DFT results

N-type carriers in AgSn₂As₃ (space group Cc, #9) was studied in r2SCAN + spin-orbit coupling (remark: The undoped crystal's own electrons and holes change the coefficient by 10 μV/K or more up to 10¹⁹ per cm³ at 300 K, up to 10²⁰ at 600 K and up to 10²⁰ at 900 K, and the second set's often at heavier doping and lower temperature too. Those values, of which some even have their sign reversed, hang on the overlap, and on giving electrons and holes the same relaxation time. r2SCAN can close a real gap. HSE06 gives these bands a gap of 0.04 eV), where its Seebeck coefficient at 600 K and a carrier concentration of 1e+18 cm⁻³ equals -29 μV/K, its Seebeck coefficient at 600 K and a carrier concentration of 1e+19 cm⁻³ equals -49 μV/K, its Seebeck coefficient at 600 K and a carrier concentration of 1e+20 cm⁻³ equals -117 μV/K and its Seebeck coefficient at 600 K and a carrier concentration of 1e+21 cm⁻³ equals -50 μV/K.